Calculated properties

Formula  Space group  Case  Functional  Result
ordered Ge0.625Si0.375  Pm  (001) in-plane biaxial strain of +3.6%  r²SCAN  lowest q = 0 optical phonon frequency ν_opt (minus sign if imaginary) 72.35 cm⁻¹
LaRu3Si7  R-3c  -  r²SCAN  ε_1 at 633 nm 17; absorptive part ε_2 of the complex permittivity for 633 nm light 14